| compound | symmetry | method | Debye temperature from elastic wave velocities [K] |
|---|---|---|---|
| Sb4O7 | No. 2 | HSE06 | 332.6 |